compound	symmetry	system	method	remark	result	experiment
Ni2AuCd	P4/mmm	-0.5% uniaxial strain parallel to [100]	DFT (PBEsol)	-	lowest Γ-point phonon frequency excluding acoustic modes (imaginary reported as negative) 89.82 cm⁻¹	-
FeIr4CuGa2	P4/mmm	-	r2SCAN meta-GGA	-	abs(m_spin) on Fe (SOC) 3.38 Bohr magnetons; abs(m_spin) on Ir (SOC) 0.26 Bohr magnetons; net spin magnetisation including spin-orbit coupling 4.39 μB per formula unit	-
Rb4Li2BiSb	Amm2	-3% uniaxial strain along [001]	rev-vdW-DF2	-	cell volume per atom 40.7 Å³ per atom	-
ZnPt2O5	C2/m	-	HSE06 hybrid DFT	-	theoretical band gap 2.52 eV	-
Ti14TaNb	Amm2	-	r2SCAN meta-GGA	-	average partial charge on titanium by Bader partitioning 0.23 e; average partial charge on tantalum by Bader partitioning -1.86 e; average partial charge on niobium by Bader partitioning -1.32 e	-
BaSrO4	Cmmm	+1% biaxial strain in the (100) plane, other dimensions held	DFT-LDA	without LO-TO splitting	maximum zone-center phonon frequency (no LO-TO splitting) 948 cm⁻¹	-
Ti2CrWMn2	P4mm	m/n superlattice, m = 1, n = 1	SCAN	-	cell volume per atom 13.2 Å³ per atom	-
C6H8N8O8	C2/m	-	rVV10	-	hole eff. mass (directional harmonic avg.) 1.260 m_e	-
C9H4MnN2O4	P21/c	-	r²SCAN+rVV10	-	number of 2p electrons per nitrogen atom in filled states 3.5; centre of gravity of the occupied N 2p states with respect to the top of the valence band -5.98 eV; number of 1s electrons per hydrogen atom in filled states 0.6; centre of gravity of the occupied H 1s states with respect to the top of the valence band -7.45 eV	-
Zn3CoAl8O16	P-4m2	-	r²SCAN+U and HSE06	signs depend on the cell's orientation	piezoelectric coefficient d15 -0.1 pC/N; piezoelectric coefficient d31 0.0 pC/N	-
Zr2Pd2Ag2InAl	P-4m2	-	HSE12s+SOC	-	theoretical band gap 0.00 eV	-
SrPt2S3	P41212	-	r2SCAN meta-GGA	-	E_form -1.10 eV/atom	-
TiAl5	P6322	-	r2SCAN meta-GGA	-	magnetisation μ0M 0.17 T; spin polarisation at the Fermi level -44 %	-
CuGa3P2Te2	P-4m2	-	AM05	-	lowest Γ-point phonon frequency excluding acoustic modes (imaginary reported as negative) 51.44 cm⁻¹	-
Gd5Y11O24	P1	-	r2SCAN meta-GGA	-	elastic constant C11 239 GPa; elastic constant C12 99.5 GPa; elastic constant C13 99.5 GPa; elastic constant C22 236 GPa; elastic constant C23 104 GPa; elastic constant C33 236 GPa	-
MgZrInGa	Pmmm	-	r2SCAN meta-GGA	-	main component Vzz of the EFG tensor at Ga 8.35 ×10²¹ V/m²; η of the EFG at Ga 0.73; Ga quadrupolar coupling magnitude 34.5 MHz; highest NQR transition frequency for Ga 18.7 MHz	-
YPS	Pnma	chlorine incorporated on the sulfur sublattice, multiplicity 4, Wyckoff letter c, fractional position 0.49, 0.25, 0.69	DD-RSH-CAM	-	E(+/0) - E_VBM 0.85 eV; E_CBM - E(+/0) 0.01 eV	-
AgNO3	R-3c	shear strain of +1.5% between the [0001] and [11-20] directions	DFT (PBEsol)	-	one-third of the trace of the high-frequency dielectric tensor 4.078; n_avg (long-wavelength limit, mean over directions) 2.019	unstrained AgNO3 (Pbca): refractive index 1.729 (at 589 nm)
ZnInGaO4	R3m	lithium incorporated on the indium sublattice, at the defect's most favorable μ limit	r²SCAN with HSE06 band edges	-	defect formation energy ΔHD,q (q = +1, EF = EV) 3.43 eV; defect formation energy ΔHD,q (q = -1, EF = EV) 5.05 eV; defect formation energy ΔHD,q (q = -2, EF = EV) 6.32 eV	-
MgCrSi2O6	P21/c	-	r²SCAN+U	-	theoretical band gap 2.01 eV	-
Y2AgAl3	Cm	-	r2SCAN meta-GGA	-	orbital-resolved DOS at EF for Y 4d (eV⁻¹ per Y atom) 0.83; orbital-resolved DOS at EF for Ag 4d (eV⁻¹ per Ag atom) 0.061; orbital-resolved DOS at EF for Al 3p (eV⁻¹ per Al atom) 0.27	-
sulvanite-type Cu3TaTe4	-	-	HSE06 hybrid DFT	-	theoretical band gap 1.79 eV	-
La3CrS6	Pnnm	-	r2SCAN meta-GGA	-	linear pressure coefficient of Eg -46.8 meV/GPa; theoretical derivative of the band gap with respect to ln V 3.62 eV; theoretical volume deformation potential of the minimum direct band gap 3.82 eV; d ln μ/d ln V of the magnetic moment μ 0.33; bulk modulus under hydrostatic loading 77.5 GPa	-
WC-type VN	-	-	r2SCAN meta-GGA	-	maximum phonon energy 85 meV	-